Simulation summary

With r2SCAN+SOC, we obtain for the titanium tungsten ruthenium nitride TiW2RuN4 (P-3m1) a volume of the unit cell (Z = 1) of 79.63 Å³.
With DFT-PBEsol, we obtain for the ruthenium oxide RuO2 (P42/mnm) a volume of the unit cell of 61.76 Å³ and a number of formula units Z of 2.
With DFT (LDA), we obtain for Ga3NSb2 (F222) a volume of the unit cell (Z = 4) of 510.5 Å³.
With BEEF-vdW, we obtain for ScZrZn2 intermetallic (Amm2) a volume of the unit cell of 154.3 Å³ and a number of atoms in the cell of 8.
Calculations on Tl3Mg2SnF9 (P-3m1) with DFT (r2SCAN) yield a volume of the unit cell of 231.6 Å³, a number of formula units Z of 1 and a volume per atom of 15.44 Å³.
With DFT (r2SCAN), we obtain for the scandium nickel aluminum silicide Sc3NiAl3Si2 (P-62m) a volume of the unit cell (Z = 1) of 147.8 Å³ and a volume per atom of 16.42 Å³.
Calculations on the manganese tantalum oxide Mn3Ta2O8 (I41/a) with DFT (r2SCAN) yield a volume of the unit cell of 1237 Å³ and a number of atoms in the cell of 104.
Calculations on LiBiOSe (P4/nmm) with SevenNet-l3i5 (machine-learned potential) yield a volume of the unit cell of 144.8 Å³, a number of atoms in the cell of 8 and a volume per atom of 18.10 Å³.
With DFT (r2SCAN), we obtain for Ba7Ga6C36 (P-62m) a volume of the unit cell (49 atoms) of 749.2 Å³.
Calculations on the hafnium titanium vanadium nitride HfTi4VN6 (P3m1) with DFT (r2SCAN) yield a volume of the unit cell of 116.4 Å³ and a number of formula units Z of 1.
With hybrid DFT (HSE06), we obtain for CsSrBi intermetallic (P4/nmm) a volume of the unit cell of 303.9 Å³ and a number of formula units Z of 2.
Calculations on CaMgBiCl (R-3m) with PBEsol+D3(BJ) yield a volume of the unit cell (hexagonal axes, 24 atoms) of 641.8 Å³.
Calculations on Mn7Ir2Ga intermetallic (I41/amd) with DFT (r2SCAN) yield a volume of the unit cell (Z = 4) of 564.0 Å³.
Calculations on the magnesium bismuth oxide MgBiO3 (R-3) with DFT-PBEsol yield a volume of the unit cell (hexagonal axes) of 406.1 Å³ and a number of atoms in the cell of 30.
With DFT (r2SCAN), we obtain for the cesium sodium silver hydride Cs3NaAg2H6 (P-3m1) a volume of the unit cell of 284.8 Å³ and a number of atoms in the cell of 12.
With optB86b-vdW, we obtain for Sb18IF53 (P1) a volume of the unit cell (Z = 1) of 1212 Å³ and a volume per atom of 16.84 Å³.
With DFT (LDA), we obtain for GaP (R-3m) a volume of the unit cell (hexagonal axes, 12 atoms) of 236.3 Å³ and a volume per atom of 19.69 Å³.
With DFT (r2SCAN), we obtain for the lithium mercury phosphide Li4HgP2 (R3m) a volume of the unit cell (hexagonal axes) of 327.0 Å³ and a number of atoms in the cell of 21.
Calculations on Na2BCl5 (Cm) with r2SCAN+rVV10 yield a volume of the unit cell (16 atoms) of 416.3 Å³ and a volume per atom of 26.02 Å³.
With r2SCAN+rVV10, we obtain for cubic RbGeI3 a volume of the unit cell (5 atoms) of 200.0 Å³ and a volume per atom of 39.99 Å³.
Calculations on the zinc antimonide ZnSb (P6/mmm) with PET-MAD-S 1.6 (machine-learned potential) yield a volume of the unit cell of 46.91 Å³ and a number of formula units Z of 1.
Calculations on Ga3AlN2Sb2 (P3m1) with SevenNet-0 (machine-learned potential) yield a volume of the unit cell of 147.8 Å³ and a number of atoms in the cell of 8.
With DFT-PBEsol, we obtain for TaSi2C3 (I-4m2) a volume of the unit cell (Z = 2) of 138.9 Å³ and a volume per atom of 11.57 Å³.
With r2SCAN+rVV10, we obtain for La2PoI2 (P-3m1) a volume of the unit cell (Z = 1) of 198.9 Å³.
With DFT-PBEsol, we obtain for Ru2MoCN2 (P3m1) a volume of the unit cell of 59.80 Å³ and a number of formula units Z of 1.
Calculations on InVO4-I with DFT-PBEsol yield a volume of the unit cell (Z = 8) of 664.9 Å³.
Calculations on antiperovskite Ti3InC with DFT-PBE yield a volume of the unit cell (5 atoms) of 76.49 Å³.
With rVV10, we obtain for delta-YH2 a volume of the unit cell (12 atoms) of 142.6 Å³.
Calculations on (NH4)2CuCl4·2H2O (P42/mnm) with r2SCAN+rVV10 yield a volume of the unit cell of 432.6 Å³ and a number of atoms in the cell of 42.
Calculations on the platinum germanide Pt3Ge (P63/mmc) with hybrid DFT (HSE06) yield a volume of the unit cell (8 atoms) of 120.8 Å³.
Calculations on the gallium niobium germanide GaNbGe2 (P63mc) with DFT-PBE yield a volume of the unit cell (Z = 2) of 157.7 Å³.
With DFT-PBEsol, we obtain for Ca2Pt2Zn (Immm) a volume of the unit cell of 204.3 Å³ and a number of atoms in the cell of 10.